Within r²SCAN+rVV10, SrNiBi2 (space group C2/m, #12) is found to have a mass per unit volume of 8.62 g/cm^3.
Within r²SCAN+U, CoRh3O6 (space group R-3m) is found to have a mass per unit volume of 7.13 g/cm^3, an energy above the convex hull of competing phases of 24 meV per atom and a Fermi-level density of states of 0.09 per eV per atom.
Within r2SCAN meta-GGA, Sr2Cu2CoO2Se2 (space group I4/mmm) is found to have a mass per unit volume of 6.13 g/cm^3, an energy above the convex hull of competing phases of 36 meV per atom and an E_coh per atom of 4.50 eV atom⁻¹.
K2La2Ti3O10 (space group I4/mmm, #139) was studied in r2SCAN meta-GGA, where its mass per unit volume equals 4.89 g/cm^3, its energy above the convex hull of competing phases equals -5 meV per atom and its E_coh per atom equals 6.38 eV atom⁻¹.
Within r2SCAN meta-GGA, AgCu4S4 (space group P-3m1, #164) is found to have a mass per unit volume of 5.377 g/cm^3, a ⟨dNN⟩ of 2.273 Å, a unit-cell parameter a of 3.805 Å, a length of lattice vector c of 12.07 Å and an average Ag-site bond length (12 nearest neighbors) of 2.899 Å.
Within r2SCAN meta-GGA, ScTi4N5 (space group Immm, #71) is found to have a mass per unit volume of 5.19 g/cm^3, an energy above the convex hull of competing phases of 13 meV per atom, an E_coh per atom of 6.64 eV atom⁻¹ and a Fermi-level density of states of 0.37 per eV per atom.
non-crystalline gallium-tellurium-selenium (27 at.% Ga, 59 at.% Te and 14 at.% Se) was studied in r²SCAN+rVV10 (remark: a learned potential made the glass), where its mass density ρm equals 5.286 g/cm^3, its modulus of elasticity equals 23.500 GPa, its average CN equals 2.873, its average bond length equals 2.639 Å and its energy of formation ΔEf equals -0.230 eV atom⁻¹.
Within r²SCAN+U+rVV10, spinel magnesium chromite is found to have a mass per unit volume of 4.43 g/cm^3 and an energy above the convex hull of competing phases of -44 meV per atom. Measurements on it find a density of 4.41 g/cm³ (spinel, specific gravity).
Within r²SCAN+rVV10, non-crystalline germanium-tellurium (14 at.% Ge and 86 at.% Te) (remark: a learned potential made the glass) is found to have a dens. of 5.53 g/cm^3.
Within r²SCAN+rVV10, non-crystalline germanium-tellurium-selenium (21 at.% Ge, 50 at.% Te and 29 at.% Se) (remark: a learned potential made the glass) is found to have a dens. of 4.99 g/cm^3.
Within r2SCAN meta-GGA, VAl10 (space group Fd-3m, #227) is found to have a mass per unit volume of 2.89 g/cm^3, an energy above the convex hull of competing phases of 25 meV per atom, an E_coh per atom of 3.79 eV atom⁻¹ and a Fermi-level density of states of 0.40 per eV per atom. Experimentally, it has a density of 2.79 g/cm³ (pycnometric).
Within r2SCAN meta-GGA, Ti5W3In2 (space group Pmmm, #47) is found to have a mass per unit volume of 9.88 g/cm^3, an energy above the convex hull of competing phases of 22 meV per atom, an E_coh per atom of 5.38 eV atom⁻¹ and a Fermi-level density of states of 0.64 per eV per atom.
Within r2SCAN meta-GGA, OsAsSe (space group P2_1/c, #14) is found to have a mass per unit volume of 10.59 g/cm^3, an energy above the convex hull of competing phases of -66 meV per atom and an E_coh per atom of 4.82 eV atom⁻¹. In the lab, it shows a density of 10.77 g/cm³ (arsenopyrite type, 298 K, X-ray density).
non-crystalline Ti17.5La10.5Hf7O64.9 was studied in r²SCAN+rVV10 (remark: a learned potential made the glass), where its mass density ρm equals 5.940 g/cm^3, its modulus of elasticity equals 111 GPa, its average cation coordination equals 6.44, its average bond length equals 2.185 Å and its energy of formation ΔEf equals -3.59 eV atom⁻¹.
Within r²SCAN+rVV10, Zn2Te3O8 (space group C2/c, #15) is found to have a mass per unit volume of 5.69 g/cm^3, an energy above the convex hull of competing phases of -13 meV per atom and an E_coh per atom of 3.92 eV atom⁻¹.
Ba2Fe3O7 (space group P-42_1m, #113) was studied in r2SCAN meta-GGA, where its mass per unit volume equals 4.74 g/cm^3, its energy above the convex hull of competing phases equals 66 meV per atom and its E_coh per atom equals 5.31 eV atom⁻¹.
Hf2GeSb3 (space group P-4m2, #115) was studied in r²SCAN+rVV10, where its mass per unit volume equals 9.99 g/cm^3, its energy above the convex hull of competing phases equals 3 meV per atom, its E_coh per atom equals 4.83 eV atom⁻¹ and its Fermi-level density of states equals 0.31 per eV per atom.
Within r2SCAN meta-GGA, Ti5CuSn3 (space group P6_3/mcm, #193) is found to have a mass per unit volume of 6.82 g/cm^3.
Within r²SCAN+rVV10, amorphous Zr64Ta36 oxide (remark: a learned potential made the glass) is found to have a dens. of 6.53 g/cm^3.
Ge8Te7Se (space group R3m) was studied in r²SCAN+rVV10, where its mass per unit volume equals 6.02 g/cm^3, its energy above the convex hull of competing phases equals 37 meV per atom and its E_coh per atom equals 3.35 eV atom⁻¹.
Within r²SCAN+rVV10, Mg6AsPN2 (space group Imm2, #44) is found to have a mass per unit volume of 3.19 g/cm^3, an energy above the convex hull of competing phases of 3 meV per atom and an E_coh per atom of 3.63 eV atom⁻¹.
Within r2SCAN meta-GGA, Ag4Zn3 (space group I4/mmm, #139) is found to have a mass per unit volume of 9.44 g/cm^3, an energy above the convex hull of competing phases of 16 meV per atom and a Fermi-level density of states of 0.25 per eV per atom.
Within r²SCAN+rVV10, Ag2InAsTe4 (space group I-4) (remark: elastically unstable) is found to have a mass per unit volume of 5.70 g/cm^3.
Within r2SCAN meta-GGA, RuIrO3 (space group P-1) is found to have a mass per unit volume of 10.29 g/cm^3, an energy above the convex hull of competing phases of 75 meV per atom, an E_coh per atom of 5.32 eV atom⁻¹ and a Fermi-level density of states of 0.37 per eV per atom.
Within r2SCAN meta-GGA, NdTiGe (space group P4/nmm, #129) is found to have a mass per unit volume of 6.46 g/cm^3, an energy above the convex hull of competing phases of 8 meV per atom and a Fermi-level density of states of 0.73 per eV per atom.
Within r2SCAN meta-GGA, Zr3B4 (space group Immm, #71) is found to have a mass per unit volume of 6.20 g/cm^3, an energy above the convex hull of competing phases of 38 meV per atom, an E_coh per atom of 6.85 eV atom⁻¹ and a Fermi-level density of states of 0.41 per eV per atom.
non-crystalline indium-arsenic-tellurium-selenium (14 at.% In, 5 at.% As, 9 at.% Te and 72 at.% Se) was studied in r²SCAN+rVV10 (remark: a learned potential made the glass), where its dens. equals 4.95 g/cm^3.
BeSi2Sb2 (space group R-3m, #166) was studied in r²SCAN+rVV10, where its mass per unit volume equals 4.69 g/cm^3, its energy above the convex hull of competing phases equals 201 meV per atom, its E_coh per atom equals 3.62 eV atom⁻¹ and its Fermi-level density of states equals 0.22 per eV per atom.
Sr21La6O26 (space group Fm-3m) was studied in r2SCAN meta-GGA, where its mass per unit volume equals 5.54 g/cm^3, its energy above the convex hull of competing phases equals 68 meV per atom, its E_coh per atom equals 5.43 eV atom⁻¹ and its Fermi-level density of states equals 0.04 per eV per atom.
HoPtAu (space group P-62m, #189) was studied in r2SCAN meta-GGA, where its mass per unit volume equals 15.36 g/cm^3, its energy above the convex hull of competing phases equals 41 meV per atom and its Fermi-level density of states equals 0.41 per eV per atom.
Within r2SCAN meta-GGA, AgZnGaS3 (space group Cm, #8) is found to have a mass per unit volume of 4.50 g/cm^3, an energy above the convex hull of competing phases of 22 meV per atom and an E_coh per atom of 3.40 eV atom⁻¹.
Within r2SCAN meta-GGA, Ba3In2O6 (space group Pmc2_1, #26) is found to have a mass per unit volume of 6.63 g/cm^3, an energy above the convex hull of competing phases of 107 meV per atom and an E_coh per atom of 4.85 eV atom⁻¹.